Task: estimate the r2SCAN+U result for the (100) surface of zircon-type ScVO4 (I41/amd) (on: anion).
Answer: H adsorption energy at an anion site -0.12 eV

Task: estimate the DFT (r2SCAN) result for CoCa3NaO6(11-20) surface (R-3c) (on: anion).
Answer: H adsorption energy at an anion site -2.08 eV